Computed values

## Sr2Ag2Au in C2/m
DFT (r2SCAN) results
cell volume V (Z = 4): 556.0 Å³

## Au2Ba in P6/mmm, no. 191
TPSS results
cell volume V: 83.73 Å³
number of atoms in the cell: 3

## SnS in P2_1/m, no. 11
rev-vdW-DF2 results
cell volume V: 96.85 Å³
number of formula units Z: 2

## Ni6WZr in P-6m2, no. 187
DFT (r2SCAN) results
cell volume V: 97.12 Å³
number of formula units Z: 1

## MgSbSe3 in R-3, no. 148
PBE+D3 results
cell volume V (hexagonal axes): 812.9 Å³
number of atoms in the cell: 30
volume per atom: 27.10 Å³

## Ag2BaGeS4 in I222, no. 23
DFT (r2SCAN) results
cell volume V (16 atoms): 382.4 Å³
volume per atom: 23.90 Å³

## MgCdS2 in R-3m
PET-MAD-S 1.6 (machine-learned potential) results
cell volume V (hexagonal axes): 227.6 Å³
number of formula units Z: 3
volume per atom: 18.96 Å³

## LiTaTeO6 in Imma
DFT (r2SCAN) results
cell volume V: 534.7 Å³
number of formula units Z: 4

## Ca3Y4S8 in C2/m
DFT (r2SCAN) results
cell volume V (Z = 2): 696.9 Å³
volume per atom: 23.23 Å³

## Ru2SeS3 in P2_1, no. 4
DFT (r2SCAN) results
cell volume V: 187.3 Å³
number of atoms in the cell: 12

## Na in Fm-3m, no. 225
EAM (force field) results
cell volume V (4 atoms): 172.9 Å³

## Sn2SrPbO6 in P4/mmm, no. 123
MACE-MPA-0 (machine-learned potential) results
cell volume V (10 atoms): 138.9 Å³

## In2Ni4Zr2CdMg in Amm2, no. 38
DFT (r2SCAN) results
cell volume V (20 atoms): 337.2 Å³
volume per atom: 16.86 Å³

## VCu2Zn3 in P4/mmm
DFT (r2SCAN) results
cell volume V: 77.58 Å³
number of formula units Z: 1

## SnSi3GeO9 in C2, no. 5
hybrid DFT (HSE06) results
cell volume V: 327.6 Å³
number of atoms in the cell: 28

## GaInCdS4 in R3m, no. 160
r2SCAN+rVV10 results
cell volume V (hexagonal axes, Z = 3): 483.4 Å³

## MoNa3O4Cl in P4/nmm, no. 129
hybrid DFT (HSE06) results
cell volume V (Z = 2): 301.7 Å³

## Gd2Ba3P4S16 in Pbcn, no. 60
DFT-PBEsol results
cell volume V (Z = 4): 2428 Å³
volume per atom: 24.28 Å³

## D03-ordered AlFe3
SevenNet-0 (machine-learned potential) results
cell volume V: 189.3 Å³
number of formula units Z: 4
volume per atom: 11.83 Å³

## rock-salt HfC
DFT (r2SCAN) results
cell volume V: 99.94 Å³
number of formula units Z: 4
volume per atom: 12.49 Å³

## CsSrInI6 in P312
DFT (r2SCAN) results
cell volume V: 480.7 Å³
number of atoms in the cell: 9

## Hg6S5Se in P3m1
PET-MAD-S 1.6 (machine-learned potential) results
cell volume V: 320.7 Å³
number of atoms in the cell: 12

## Zn2AuYGe in I4mm, no. 107
hybrid DFT (HSE06) results
cell volume V: 189.7 Å³
number of formula units Z: 2
volume per atom: 18.97 Å³

## ZrBaO3 in I4/mcm, no. 140
SevenNet-l3i5+D3(BJ) (machine-learned potential) results
cell volume V (Z = 4): 302.6 Å³

## rutile-type ZrO2
MACE-MPA-0 (machine-learned potential) results
cell volume V: 79.98 Å³
number of atoms in the cell: 6
volume per atom: 13.33 Å³

## stannite CdCu2SiTe4 in I-42m, no. 121
r2SCAN+rVV10 results
cell volume V (Z = 2): 440.8 Å³

## Mn3Nb2Si in R-3m, no. 166
DFT (r2SCAN) results
cell volume V (hexagonal axes, 18 atoms): 245.2 Å³

## GaInNAs in Pmc2_1, no. 26
rMS-RPBEl results
cell volume V (Z = 2): 152.8 Å³
volume per atom: 19.10 Å³

## GaAg2BSe4 in I-4, no. 82
DFT (r2SCAN) results
cell volume V: 351.5 Å³
number of atoms in the cell: 16

## La2OTeS in Ima2, no. 46
DFT (r2SCAN) results
cell volume V: 514.2 Å³
number of atoms in the cell: 20

## alpha-CsSO2F in Pnma, no. 62
DFT-PBEsol results
cell volume V: 438.9 Å³
number of formula units Z: 4

## AgTlY2 in Fm-3m, no. 225
DFT-PBEsol results
cell volume V (Z = 4): 394.7 Å³